Computed values

SnB₂O₃F₂ (P31m), S_F, at the chemical potential limit most favorable to the defect | r2SCAN+rVV10 with HSE06 band edges (remark: further charges may be stable) | charge-state 0 formation energy (EF at the VB maximum) 2.36 eV | charge-state -1 formation energy (EF at the VB maximum) 4.54 eV